First-principles data

Task: estimate the r²SCAN+rVV10 result for YRh2NiB (space group No. 123).
Answer: unit cell volume (Z = 1) 68.77 Å³

Q: What does SevenNet-0 (machine-learned potential) give for MgVN2 (space group No. 166)?
A: The unit cell volume (hexagonal axes) is 116.4 Å³, the number of atoms in the cell is 12 and the volume per atom is 9.701 Å³.

Q: What does r²SCAN give for ZrCo2Al (space group No. 221) (remark: doubtful)?
A: The unit cell volume is 224.0 Å³ and the number of formula units Z is 4.

Task: estimate the r²SCAN+U result for PbMnO3 (space group R3).
Answer: unit cell volume (hexagonal axes, Z = 12) 795.6 Å³ and volume per atom 13.26 Å³

Task: estimate the GGA-PBEsol result for full-Heusler NbFe2Al (space group No. 225).
Answer: unit cell volume (Z = 4) 200.0 Å³ and volume per atom 12.50 Å³

Task: estimate the r²SCAN+rVV10 result for As2Se3 (space group No. 12).
Answer: unit cell volume (20 atoms) 483.6 Å³

Task: estimate the vdW-DF-cx result for Cu4InSn2Bi (space group No. 25).
Answer: unit cell volume (Z = 1) 155.5 Å³

Task: estimate the GGA-PBEsol result for Sc2SbAs (space group R-3m).
Answer: unit cell volume (hexagonal axes) 264.9 Å³ and number of formula units Z 3

Q: What does r²SCAN give for WTiC2 (space group No. 187)?
A: The unit cell volume (Z = 1) is 47.65 Å³.

Task: estimate the PET-OMAD-S (machine-learned potential) result for MgS2 (space group No. 58).
Answer: unit cell volume 114.3 Å³ and number of atoms in the cell 6

Q: What does r²SCAN give for Be2AlCl2F5 (space group No. 12)?
A: The unit cell volume (Z = 2) is 309.0 Å³.

Q: What does r²SCAN+U give for V5F12 (space group No. 3)?
A: The unit cell volume is 206.9 Å³, the number of formula units Z is 1 and the volume per atom is 12.17 Å³.

Task: estimate the r²SCAN result for Ba3Si2 (space group No. 96).
Answer: unit cell volume 676.6 Å³ and number of atoms in the cell 20

Q: What does r²SCAN+rVV10 give for Nb(AsF6)F4 (space group No. 2)?
A: The unit cell volume is 331.0 Å³ and the number of atoms in the cell is 24.

Task: estimate the r²SCAN+rVV10 result for Pt3Rh (space group P-6m2).
Answer: unit cell volume 59.57 Å³ and number of atoms in the cell 4

Q: What does GGA-PBEsol give for Ge6SSe3Te2 (space group No. 6)?
A: The unit cell volume is 274.1 Å³ and the number of formula units Z is 1.